- monoclinic zirconium dioxide [P2$_1$/c], Hf$_\text{Zr}$-Mg$_\text{Zr}$ pair: HSE (remark: the host may rearrange around Hf_Zr–Mg_Zr(+1); shallow levels aren't counted) highest stable charge state 1 e
- tungstenite (tungsten disulfide) [P6$_3$/mmc], Ta$_\text{W}$-V$_\text{W}$ pair: HSE (remark: shallow levels aren't counted) highest stable charge state -1 e
- anatase titanium dioxide, N$_\text{O}$-V$_\text{O}$ pair: HSE (remark: N_O–v_O(+7) may not be converged; a level of N_O–v_O may be missing; shallow levels aren't counted) highest stable charge state 7 e
- zinc-blende gallium phosphide, N$_\text{P}$-Te$_\text{P}$ pair: HSE (remark: shallow levels aren't counted) highest stable charge state 1 e
- 4H-silicon carbide, complex formed by a S atom occupying a C lattice site and a vanadium atom occupying a Si lattice site: HSE (remark: shallow levels aren't counted) highest stable charge state 3 e, most negative stable charge state 0 e
- CuAu-I ordered GaInAs$_2$, Si$_\text{In}$-V$_\text{As}$ pair, ordered alloy: HSE (remark: shallow levels aren't counted) highest stable charge state 2 e
- zircon-type hafnium silicate, Si$_\text{Hf}$-V$_\text{Hf}$ pair: HSE (remark: the host may rearrange around Si_Hf–v_Hf(+3); shallow levels aren't counted) highest stable charge state 3 e
- orthorhombic disilicon dinitride oxide [Cmc2$_1$], F$_\text{O}$-H$_\text{i}$ pair: HSE (remark: shallow levels aren't counted) highest stable charge state 2 e, most negative stable charge state -2 e
- wurtzite aluminum nitride, Li$_\text{Al}$-O$_\text{N}$ pair: HSE (remark: shallow levels aren't counted) highest stable charge state 1 e, most negative stable charge state -1 e
- sapphire (aluminum oxide), Mg$_\text{Al}$-Cu$_\text{i}$ pair: HSE (remark: Mg_Al–Cu_i(+2) can rearrange into a lower defect; Mg_Al–Cu_i can rearrange into a lower defect; shallow levels aren't counted) highest stable charge state 2 e
- c-silicon, Au$_\text{Si}$-Sb$_\text{Si}$ pair: HSE (remark: shallow levels aren't counted) highest stable charge state 1 e, most negative stable charge state -1 e
- cubic zinc selenide, N$_\text{Se}$-V$_\text{Zn}$ pair: HSE (remark: the host may rearrange around N_Se–v_Zn(+1); N_Se–v_Zn can rearrange into a lower defect; shallow levels aren't counted) highest stable charge state 1 e